First-principles data

With r²SCAN+rVV10, we obtain for RbPaTe3 (space group P63/mmc) an energy above hull of 56 meV/atom, a cohesive energy of 4.11 eV/atom, a density of 5.66 g/cm³ and a formation energy with spin-orbit coupling of -1.088 eV/atom.
With r²SCAN, we obtain for CuAuSeS3 (space group P21/m) an electron mass (normal to the ab plane) of 0.29 m_e, an electron mass (along a) of 0.82 m_e and an electron mass (along b) of 2.7 m_e.
Calculations on TiMoS4 (space group P-6m2) with rev-vdW-DF2 yield a volume of 18 Å³/atom.
With r²SCAN, we obtain for YIr2O6 (space group P-31m) a gap slope with pressure of -0.7 meV/GPa, a computed gap slope with log volume of 0.11 eV, a computed least direct gap slope with log volume of -0.82 eV, a log moment slope with log volume of 0.30 and a hydrostatic bulk modulus of 157 GPa.
With HSE06, we obtain for MgZnSb4 (space group P41) a computed band gap of 1.4 eV.
Calculations on a rhombohedral Sb2Te3(0001)/trigonal SrZn2As2(0001) stack with r²SCAN+rVV10 with HSE06 band edges yield a valence offset (film less substrate) of -0.576 eV and a conduction offset (film less substrate) of -1.45 eV.
With r²SCAN+D3(BJ)-ATM, we obtain for ZrAuGa (space group C2/m) a volume of 18 Å³/atom.
Calculations on Y6ZrO12 (space group R-3) with r²SCAN yield a rms displacement at 298 K (Y, c) of 0.064 Å, a rms displacement at 298 K (Y, perpendicular to c) of 0.065 Å, a rms displacement at 298 K (Zr, c) of 0.065 Å, a rms displacement at 298 K (Zr, perpendicular to c) of 0.058 Å, a rms displacement at 298 K (O, c) of 0.079 Å and a rms displacement at 298 K (O, perpendicular to c) of 0.078 Å.
Calculations on Sc3NbRh4 (space group P4/mmm) with r²SCAN yield a field gradient Vzz (Nb) of 0.57 ×10²¹ V/m², a field gradient's asymmetry (Nb) of 0.00, a quadrupole coupling size (Nb) of 4.37 MHz and a highest NQR line (Nb) of 0.729 MHz.
With r²SCAN, we obtain for NbMoGaC (space group P-3m1) a states at the Fermi level per eV per atom of its element (Nb 4d) of 0.73, a states at the Fermi level per eV per atom of its element (Mo 4d) of 0.73, a states at the Fermi level per eV per atom of its element (Ga 4s) of 0.072, a states at the Fermi level per eV per atom of its element (Ga 4p) of 0.16 and a states at the Fermi level per eV per atom of its element (C 2p) of 0.11.
With r²SCAN+rVV10 with HSE06 band edges, we obtain for Ti at the Ta position in Ag3TaS4 (space group P-43m) (remark: further charges may be stable) a transition level above valence band (0/-1) of 0.40 eV and a transition level below conduction band (0/-1) of 2.38 eV.
With r²SCAN+rVV10, we obtain for a cubic ZnSe(100)/cubic AlAs(100) stack, fit 2 (remark: this method missed its lab check) a conduction offset (film less substrate) of 0.08 eV.
With r²SCAN+U, we obtain for MgV3(P2O7)2 (space group P21/c) a mean Bader basin volume (Mg) of 5.7 Å³, a mean Bader basin volume (V) of 10.2 Å³, a mean Bader basin volume (P) of 2.8 Å³ and a mean Bader basin volume (O) of 13.8 Å³.
With r²SCAN+rVV10, we obtain for Ba2AuUS5 (space group Cmc21) a states at Fermi level with spin-orbit coupling of 0.37 per eV per atom.
Calculations on Sm3SbO3 (space group C2/m) (at 300 K) with r²SCAN yield a lattice thermal conductivity within one 100 nm grain (a) of 1.6 W/(m K), a lattice thermal conductivity within one 100 nm grain (b) of 2.9 W/(m K) and a lattice thermal conductivity within one 100 nm grain (c) of 1.4 W/(m K).
Calculations on a-Hf0.85Ti0.15O2 with r²SCAN (remark: a learned potential made the glass) yield a static dielectric constant of 20.201.